Simulation summary

zinc blende SnGe; rSCAN; unit-cell volume (8 atoms): 229.4 Å³
La2InCu (Fm-3m); DFT-r2SCAN; unit-cell volume: 454.5 Å³; number of atoms in the cell: 16
Mo2In2C (P63/mmc); DFT-r2SCAN; unit-cell volume: 165.9 Å³; number of formula units Z: 2
MgO; optPBE-vdW; unit-cell volume: 76.48 Å³; number of formula units Z: 4; volume per atom: 9.560 Å³
KBa2InBr6 (R3); DFT-PBEsol; unit-cell volume (hexagonal axes, 30 atoms): 1226 Å³
Ti5Mn4 (P-31m); DFT-PBEsol; unit-cell volume: 235.4 Å³; number of formula units Z: 2
K2SmMoO4(PO4) (Ibca); DFT-r2SCAN; unit-cell volume (104 atoms): 1707 Å³
LiBGeS4 (I-4); DFT (LDA); unit-cell volume (Z = 2): 256.7 Å³
CdFeC2O6 (R-3); DFT-PBEsol; unit-cell volume (hexagonal axes): 311.6 Å³; number of formula units Z: 3
RuGa (Immm); SG4; unit-cell volume: 112.4 Å³; number of atoms in the cell: 8
NbSn3S2Se6 (P2/m); r2SCAN+rVV10; unit-cell volume (Z = 1): 299.7 Å³
AlGa3N4 (Pm-3m); GFN1-xTB (tight binding); unit-cell volume (8 atoms): 86.94 Å³
YbBrF (P4/nmm); r2SCAN+rVV10; unit-cell volume: 115.6 Å³; number of atoms in the cell: 6
delafossite CuAlO2 (R-3m); MACE-MPA-0 (machine-learned potential); unit-cell volume (hexagonal axes, 12 atoms): 123.8 Å³
NdNi4B (P6/mmm); DFT-PBE; unit-cell volume: 154.1 Å³; number of atoms in the cell: 12; volume per atom: 12.84 Å³
Sc2TaNbSe6 (R3); SevenNet-0 (machine-learned potential); unit-cell volume (hexagonal axes): 687.5 Å³; number of formula units Z: 3
SrPb3Se4 (Cmmm); DFT (LDA); unit-cell volume: 447.5 Å³; number of atoms in the cell: 16; volume per atom: 27.97 Å³
YLu3Sc4In2N10 (C2); DFT-HSE06; unit-cell volume: 503.0 Å³; number of formula units Z: 2
LaAlO3 (R3m); PBE+D3(BJ); unit-cell volume (hexagonal axes, Z = 3): 202.4 Å³
WGeSi (F222); DFT-r2SCAN; unit-cell volume: 341.3 Å³; number of atoms in the cell: 24
Sr2Ir2GaGe (P4mm); PET-OMat-S (machine-learned potential); unit-cell volume (Z = 1): 143.4 Å³
TiSn2Se6 (C2/m); DFT (LDA); unit-cell volume: 429.5 Å³; number of atoms in the cell: 18
VWFe4 (F-43m); PET-OMat-S (machine-learned potential); unit-cell volume (24 atoms): 289.5 Å³; volume per atom: 12.06 Å³
SrAgO2 (P4/mmm); PBEsol+D3(BJ); unit-cell volume (Z = 1): 56.48 Å³; volume per atom: 14.12 Å³